- AlF [P1]: r2SCAN total magnetization 0.00 μB per formula unit
- NdY2O4Cl [P4/mmm]: HSE06 (remark: another spin order may be lower) total magnetization 3.00 μB per formula unit
- CdSrTl [C2/m]: r2SCAN total magnetization 0.00 μB per formula unit
- rock-salt LaN: r2SCAN total magnetization 0.00 μB per formula unit
- Mg7O9Ru2 [P-31m]: r2SCAN total magnetization 0.00 μB per formula unit
- O5Pb3Zr [I4mm]: r²SCAN+rVV10 total magnetization 0.00 μB per formula unit
- stronadelphite (FO12P3Sr5): r2SCAN total magnetization 0.00 μB per formula unit
- Br8Li2PaSr [P-1]: r²SCAN+rVV10 total magnetization 1.00 μB per formula unit
- CoRuAlGe [F-43m]: r2SCAN total magnetization 0.00 μB per formula unit
- Ni13Zn3 [Amm2]: r2SCAN total magnetization 7.25 μB per formula unit
- AlGdO6Te [P-31c]: r2SCAN (remark: the magnetic order is undecided) total magnetization 7.00 μB per formula unit
- Cu2NiSe3 [P-6m2]: AM05 total magnetization 0.00 μB per formula unit
- TaRh6In5 [Cmmm]: r2SCAN total magnetization 0.00 μB per formula unit
- L12 AlFe3: PBE total magnetization 6.76 μB per formula unit
- Co5Fe4Ti [P4/m]: r2SCAN total magnetization 20.19 μB per formula unit
- ArAl2F6 [Fd-3m]: PBE total magnetization 0.00 μB per formula unit